Computed values

Q: What does r2SCAN + SOC give for electrons in Ba2SiSe3S (P21/m)?
A: The highest power factor over relaxation time (300 K) is 7.9 ×10¹⁰ W/(m K² s), the highest power factor over relaxation time (600 K) is 21 ×10¹⁰ W/(m K² s) and the highest power factor over relaxation time (900 K) is 35 ×10¹⁰ W/(m K² s).

Q: What does AK13 give for Ba3MoO6 (No. 12) ((001) plane strained biaxially by +0.75%)?
A: The calculated band gap is 2.58 eV.